Within a model fitted to full electron-phonon transport (PBEsol, on bands fitted to HSE06's), rhombohedral KSbO₃ (potassium metaantimonate) [R3̄] is found to have a p-type PF_max (averaged over directions, model fitted to full electron-phonon matrix elements) of 3.7 μW/(cm K²).